formula	symmetry	functional	remark	energy of mixing from GeS and GeSe in the P3m1 structure [meV/atom]
ordered GeSe0.625S0.375	No. 8	DFT-HSE06	doubtful: it includes the strain energy of another functional's geometry	4.675